Simulation summary

MgZn5O6 (Cm) was studied in PBE+D3, where its unit cell volume (24 atoms) equals 294.6 Å³ and its volume per atom equals 12.28 Å³.

Within PET-OMAD-S+D3(BJ) (machine-learned potential), Cs2HgTe (Fm-3m) is found to have a unit cell volume (Z = 4) of 622.3 Å³ and a volume per atom of 38.89 Å³.

Lu4SO5 (C2) was studied in DFT-r2SCAN, where its unit cell volume (Z = 2) equals 303.3 Å³.

C17H17O2N (P-1) was studied in r2SCAN+D4, where its unit cell volume (Z = 2) equals 699.3 Å³.

ZnAlInSiN4 (I-4) was studied in SevenNet-0+D3(BJ) (machine-learned potential), where its unit cell volume equals 185.5 Å³, its number of formula units Z equals 2 and its volume per atom equals 11.60 Å³.

α-copper indium diselenide was studied in SevenNet-0 (machine-learned potential), where its unit cell volume equals 406.9 Å³ and its number of formula units Z equals 4.

BaSrHf2S6 (P-6m2) was studied in DFT-PBE, where its unit cell volume equals 252.2 Å³ and its number of formula units Z equals 1.

Within DFT-r2SCAN, Cs3In8Pb (I-4m2) is found to have a unit cell volume (Z = 2) of 901.7 Å³.